LiK2AsBr6 (R-3); r2SCAN+rVV10; occupied Br 4p band center relative to the valence band maximum -1.59 eV
ZnTl2LiCl5 (Cmc2_1); r2SCAN+rVV10; occupied Cl 3p band center relative to the valence band maximum -2.55 eV